Simulation summary

crystal & space group & method & computed bandgap energy [eV] \\
\hline
PbCa & P4/mmm & GGA-PBEsol & 0.0 \\